formula  space group  system  functional  share of the lattice thermal conductivity that is tunnelling between modes at 300 K by the Boltzmann equation in HSE06, with one element's mass changed [%]  share of the heat-carrying phonons' scattering that is by four-phonon collisions at 300 K by the Boltzmann equation in HSE06, with one element's mass changed [%]  free path beyond which half of the heat is carried at 300 K by the Boltzmann equation in HSE06, with one element's mass changed [nm]  lattice thermal conductivity along a at 300 K by the Boltzmann equation in HSE06, with one element's mass changed [W/(m K)]  lattice thermal conductivity along b at 300 K by the Boltzmann equation in HSE06, with one element's mass changed [W/(m K)]  lattice thermal conductivity along c at 300 K by the Boltzmann equation in HSE06, with one element's mass changed [W/(m K)]
CaHgO2  R-3m  temperature: 300, mass of: Ca, mass: 175.0  Boltzmann equation in the hybrid HSE06, with Ca's mass set to 175  0.68  9.1  77.5  10.77  10.77  22.62